Computed values

Task: estimate the r2SCAN+rVV10 result for LiDyS2 (P63mc).
Answer: mean atomic volume 20.2 A^3/atom

Task: estimate the GGA-PBE result for H12CrN4Cl2I (C2/m).
Answer: calculated maximum gap around the Fermi energy 2.314 eV and calculated energy gap between occupied and unoccupied states 2.314 eV

Task: estimate the GGA-PBEsol result for CaMg2N2 (P-3m1).
Answer: C33 173.2 GPa, C44 92.68 GPa, ν_VRH 0.209, isotropic aggregate VP 8.394 km s⁻¹, polycrystalline shear wave velocity 5.091 km s⁻¹ and elastic Debye temperature θD 712.2 K

Q: What does PET-OMAD-S (machine-learned potential) give for a neutral cadmium-site vacancy in HgCd3Se4 (P-43m, no. 215) (32-atom supercell, elemental reference states)?
A: The formation energy E_f is 3.02 eV.